Calculated properties

## Zr4CAs2N (P-3m1)
r2SCAN meta-GGA results
C11: 283 GPa
C12: 99.8 GPa
C13: 119 GPa
C33: 331 GPa
C44: 144 GPa
C14: -0.7 GPa

## Ba6YCu3O11 (Cm)
r2SCAN meta-GGA results
C46: -0.2 GPa

## SnBiP (C2/m)
r2SCAN+rVV10 results
C46: 9.7 GPa

## YbNiSn (Pnma)
r2SCAN meta-GGA results
C11: 126 GPa
C12: 38.6 GPa
C13: 61.3 GPa
C22: 146 GPa
C23: 78.4 GPa
C33: 126 GPa

## Dy2Te5O13 (P-1)
r2SCAN+rVV10 results
C45: 2.6 GPa
C46: 2.2 GPa
C56: -2.7 GPa

## La4SbS3 (Pmmm)
r2SCAN+rVV10 results
C11: 130 GPa
C12: 20.5 GPa
C13: 79.4 GPa
C22: 184 GPa
C23: 20.8 GPa
C33: 131 GPa

## Sr2CuGe2 (C2/m)
r2SCAN meta-GGA results
C46: -5.3 GPa

## Nb5Mo3 (P4/mmm)
r2SCAN meta-GGA results
C11: 368 GPa
C12: 126 GPa
C13: 137 GPa
C33: 342 GPa
C44: 39.1 GPa
C66: 40.0 GPa